TlSc5Te8 [C2/m]; r2SCAN+rVV10; density: 5.59 g/cm³; energy above competing phases: 16 meV/atom; cohesive energy: 4.43 eV/atom